Computed values

We ran DFT-r2SCAN on In6Y2La (space group P6/mmm) and found that its unit cell volume is 236.0 Å³ and its number of atoms in the cell is 9.